Computed values

[r²SCANh] LiGaTi2O6 (space group R3) (remark: without LO-TO splitting): ω_max(Γ) = 817 1/cm
[DFT-r2SCAN] spinel zinc indate: bulk modulus B_0 = 157 GPa
[DFT-r2SCAN] Na3PdCr2Se6 (space group C2/m): V/N = 20.9 Å^3/atom
[DFT-r2SCAN] Y2Ni3AuGe4 (space group P-4m2) (remark: metallic, and in good metals electrons carry most of the heat): bulk/shear modulus ratio = 2.49, longitudinal sound velocity = 4.86 km/s, sound velocity v_T (shear mode) = 2.49 km/s, Debye velocity = 2.78 km/s, Debye temperature θ_D = 325 K, minimum lattice thermal conductivity κ_min = 0.84 W m-1 K-1
[PBEsol+DMFT at 600 K] Sr7Tc8O24 (space group P-4m2), double counting: following, bands: pbesol, kelvin: 600: magnetic-ion PDOS normalized to the total DOS at the poorer DMFT gap edge (0 when the gap is absent or determined by a wide band) = 0.00 %
[DFT-r2SCAN] Sr2MnCrN4 (space group Pmmn): maximum local spin magnetic moment μ_spin within a sphere = 3.43 μ_B
[r²SCAN+rVV10] I4/mmm MoSi2(001) on P42/mnm CrO2(100): ideal work of separation = 3.49 J m⁻², minimum distance across the interface d_min = 1.64 Å, Φ(MoSi2) − Φ(CrO2) = -1.81 eV
[DFT-r2SCAN] Y2RuGa2 (space group C2/m): bulk modulus B_0 = 86 GPa
[revTPSS] BaFeSi4O10 (space group P4/ncc): spin moment per Fe atom = 3.34 μ_B
[r²SCAN+rVV10] K6NbP4 (space group P63mc): formation energy from the elements = -0.58 eV per atom
[DFT-r2SCAN] Hf2TiInB (space group P4/mmm): magnitude of m_s(Ti) with SOC = 0.50 μ_B
[PET-MAD-S 1.6 (machine-learned potential)] B3N2P (space group Imm2), -1.5% biaxial strain in the (100) plane: mean κ_lat (T = 300 K) = 150.3 W m-1 K-1, average lattice thermal conductivity of the isotopically pure crystal at 300 K = 166.5 W m-1 K-1
[PET-OMAD-S (machine-learned potential)] WRu2Zn (space group Fm-3m): formation energy from the elements = -0.09 eV per atom
[r²SCAN+rVV10 with HSE06 band edges] 2H-tungsten diselenide (space group P63/mmc), Se-site vacancy, in the growth that favours it most: E_form (E_F at midgap) = 2.16 eV
[optB88-vdW] Zr4RhCu3 (space group R-3m), substitutional Au on the Rh site, 1 in 4: electronic density of states near the Fermi level (within about 0.4 eV) = 0.931 states/eV per atom
[DFT-r2SCAN] Ca6Cu3N5 (space group P42mc): ferroelectric switching barrier (upper bound) = 279 meV/atom, upper bound on the polar well depth = 264 meV/atom, total-energy difference E(nonpolar reference) − E(polar) = 264 meV/atom
[DFT-r2SCAN] LiAg5Cl8 (space group I-4): (ρλ)_max (worst transport axis) = 82.0 ×10⁻¹⁶ Ω m²
[DFT-r2SCAN] KNa2LiH4 (space group Cmcm): magnitude of the Na quadrupole coupling constant = 0.122 MHz, highest Na NQR frequency = 0.063 MHz, principal component of the electric field gradient at the lithium site = 0.074 ×10²¹ V/m², asymmetry parameter η of the Li EFG tensor = 0.95, magnitude of the Li quadrupole coupling constant = 0.072 MHz, highest Li NQR frequency = 0.041 MHz
[DFT-r2SCAN] Ba2Mg6Si3 (space group P-62m): mean formation energy of a set of vacancies = 1.35 eV
[DFT-r2SCAN] BaSrSn (space group Pnma): average electron effective mass = 0.33 m_0
[DFT-r2SCAN] Sc8Ru2In (space group Imm2): formation energy from the elements = -0.37 eV per atom
[DFT-r2SCAN] Ba4In2N (space group I41/amd): volume dependence of the magnetic moment, ∂ln m/∂ln V = 0.23, bulk modulus (K) = 27.9 GPa
[DFT-r2SCAN] HoCoGe2 (space group Cmcm), (001) facet, top layer HoCoGe2, then HoCoGe2: electron work function = 4.24 eV
[r²SCAN+SOC] AgPdV2S4 (space group P-3m1): V orbital magnetic moment (spin quantization axis along a) = -0.004 μ_B
[r²SCAN with HSE06 band edges] IrSbP (space group P21/c), Sb-site vacancy: zero-phonon line for hole capture in charge state -1 = 0.76 eV, Franck–Condon relaxation energy on hole trapping by the -1 charge state = 0.14 eV, mean phonon energy ħω for hole capture at q = -1 = 15 meV, lower limit on the Huang–Rhys factor for hole capture by a center of charge -1 = 8.9, classical NMP hole-capture barrier (initial charge state -1) = 0.71 eV, free-to-bound emission peak (radiative hole capture, initial q = -1) = 0.62 eV
[DFT-r2SCAN] Y2FeNiC (space group P4/mmm): yttrium 4d occupation number per atom = 2.1, occupied Y 4d band centre relative to E_F = -2.00 eV, iron 3d occupation number per atom = 6.7, occupied Fe 3d band centre relative to E_F = -2.17 eV, nickel 3d occupation number per atom = 8.9, occupied Ni 3d band centre relative to E_F = -1.55 eV
[r²SCAN+U] SrNiF4 (space group P21/c): principal component of the electric field gradient at the strontium site = 6.44 ×10²¹ V/m², asymmetry parameter η of the Sr EFG tensor = 0.58, magnitude of the Sr quadrupole coupling constant = 47.5 MHz, highest Sr NQR frequency = 7.69 MHz, principal component of the electric field gradient at the nickel site = 1.58 ×10²¹ V/m², asymmetry parameter η of the Ni EFG tensor = 0.20
[r²SCAN+rVV10] Ba4AuSe3 (space group Pm-3m): N(E_F) including spin-orbit coupling = 0.35 per eV per atom
[DFT-r2SCAN] weberite-type Gd3NbO7 (space group Cmcm): bulk modulus B_0 = 146 GPa
[DFT-r2SCAN] Y4MgPd5 (space group P4/mmm): hyperbolic bandwidth = 0.00 eV, interband ε_2 averaged over 800–2500 nm = 23
[DFT-r2SCAN] Y3ScAl4 (space group P4/mmm), (001) surface, ending in Y over Al, Y, Al and Y: electron work function = 3.49 eV
[r²SCAN+rVV10 with HSE06 band edges] alpha-antimony telluride, Fe at an interstitial site, in the growth that favours it most (remark: further charges may be stable): E_form (E_F at midgap) = 1.44 eV